Simulation summary

compound; space group; theory; result
monoclinic ZnScVO4; C2/m, No. 12; r²SCAN+U shifted to the HSE06 gap; "real part of the refractive index for E ∥ c at 589 nm 2.06; refractive index along the b axis at 589 nm 2.07; refractive index n at 589 nm for polarisation normal to (100) 2.10"
Ca2NbN3; C2/c; r²SCAN shifted to the HSE06 gap; "refractive index n for 589 nm light polarised nearly normal to the b–c plane 2.50; refractive index along the b axis at 589 nm 2.57; refractive index (589 nm, 7° from c) 2.84"
Ba(SCN)Cl·H2O; Pnma; r²SCAN+rVV10 shifted to the HSE06 gap; "refractive index along the a axis at 589 nm 2.02; refractive index along the b axis at 589 nm 1.71; real part of the refractive index for E ∥ c at 589 nm 1.73"
PbBeSiO4; Cm; r²SCAN shifted to the HSE06 gap; "refractive index at 589 nm in a direction 7° from the a axis 1.89; refractive index (589 nm, nearly ⊥ ab plane) 1.92; refractive index along the b axis at 589 nm 1.93"
orthorhombic C6H6NO5P; Fdd2, No. 43; r²SCAN+rVV10 shifted to the HSE06 gap; "refractive index along the a axis at 589 nm 1.69; refractive index along the b axis at 589 nm 1.85; real part of the refractive index for E ∥ c at 589 nm 1.73"
Li2TaO3; C2/m; r²SCAN shifted to the HSE06 gap; "refractive index (589 nm, 33° from c) 2.09; refractive index at 589 nm in a direction 15° from the a axis 2.60; refractive index along the b axis at 589 nm 3.55"
ilmenite TiSnO3; -; r²SCAN+rVV10 shifted to the HSE06 gap; "real part of the refractive index at 589 nm with the electric field perpendicular to c 2.58; real part of the refractive index for E ∥ c at 589 nm 2.39"
orthorhombic NaCuPaS3; Cmcm, No. 63; r²SCAN shifted to the HSE06 gap; "refractive index along the a axis at 589 nm 2.68; refractive index along the b axis at 589 nm 2.32; real part of the refractive index for E ∥ c at 589 nm 2.67"